Simulation summary

compound & space group & system & method & remark & result \\
\hline
ordered GeTe$_{0.8}$Se$_{0.2}$ & I4/mmm & conduction-band electrons & r2SCAN + SOC & The undoped crystal's own electrons and holes change the coefficient by 10 μV/K or more up to 10¹⁹ per cm³ at 300 K, up to 10²⁰ at 600 K and up to 10²⁰ at 900 K, and the second set's often at heavier doping and lower temperature too. Those values, of which some even have their sign reversed, hang on the gap, and on giving electrons and holes the same relaxation time. r2SCAN usually makes a gap too narrow. HSE06 gives these bands a gap of 0.25 eV & Seebeck coefficient at 300 K (doping 1e+20 per cm³) -123 μV/K; Seebeck coefficient at 300 K (doping 1e+21 per cm³) -53 μV/K \\
Au$_2$BaF$_{12}$ & P$\bar{4}$m2 & conduction-band electrons & r2SCAN + SOC & - & Seebeck coefficient at 300 K (doping 1e+18 per cm³) -644 μV/K; Seebeck coefficient at 300 K (doping 1e+19 per cm³) -447 μV/K; Seebeck coefficient at 300 K (doping 1e+20 per cm³) -256 μV/K; Seebeck coefficient at 300 K (doping 1e+21 per cm³) -97 μV/K \\